Computed values

r2SCAN+rVV10 run on tetragonal CsRb2CdBr5 (I4/mcm) finished: mean Bader charge (Cs) = 0.86 e, mean Bader charge (Rb) = 0.84 e, mean Bader charge (Cd) = 1.00 e, mean Bader charge (Br) = -0.71 e
DFT-r2SCAN run on Sc2Mn3Si (C2) finished: mean Bader charge (Sc) = 1.43 e, mean Bader charge (Mn) = -0.51 e, mean Bader charge (Si) = -1.35 e